formula & space group & case & theory & result \\
\hline
CaSi$_2$O$_5$ & No. 2 & at 300 K & r2SCAN & cubic forces at classical thermal displacements percent of harmonic 12; four phonon percent of heat carrying phonons scattering 5; tunnelling percent of conductivity 11 \\
Y4GeTe2S & P2/m & - & r2SCAN+rVV10 & colour CIELAB (L*) 62; colour CIELAB (a*) 2; colour CIELAB (b*) 2; colour CIELAB (C*) 3 \\